compound & space group & theory & result \\
\hline
BaMgIrO6 & P312 & DFT-r2SCAN & conduction-band effective mass parallel to the ab plane 7.0 m_e; electron effective mass along c 5.0 m_e \\
Mn$_6$O$_7$F$_5$ & Cm & r2SCAN+U & electron m* (∥ b) 5.2 m_e; m$_e$* at 17° from [101] 6.7 m_e; m$_e$* at 8° from [10$\bar{1}$] 17 m_e \\
SrRbAsCl$_6$ & P312 & r2SCAN+rVV10 & conduction-band effective mass parallel to the ab plane 2.1 m_e; electron effective mass along c 1.2 m_e \\
CaCl2-type CaBr$_2$ & - & r2SCAN+rVV10 & electron effective mass along c 0.51 m_e; electron m* (∥ b) 1.2 m_e; effective electron mass in the a direction 1.2 m_e \\
Pa$_2$O$_2$Se$_2$S & R$\bar{3}$m & r2SCAN+rVV10 & conduction-band effective mass parallel to the ab plane 2.3 m_e; electron effective mass along c 0.54 m_e \\
Zn3Cr4(PO4)6 & P-1 & r2SCAN+U & effective electron mass in the a direction 2.0 m_e; m$_e$* at 13° from [111] 17 m_e \\
CaVO$_5$As & P2$_1$ & DFT-r2SCAN & effective electron mass in the a direction 0.58 m_e \\
C16H11N3 & P-1 & r2SCAN+rVV10 & m$_e$* at 3° from [111] 3.7 m_e; m$_e$* at 14° from [10$\bar{1}$] 9.0 m_e; m$_e$* at 18° from [1$\bar{1}$0] 15 m_e \\